Simulation summary

1. B11 AgTi (P4/nmm): PET-MAD-S 1.6 (machine-learned potential) unit-cell volume 68.95 Å³, number of atoms in the cell 4